Computed values

formula, symmetry, theory, net moment [μB per atom]
Y3AlN4, "Cmcm, no. 63", DFT (r2SCAN), 0.00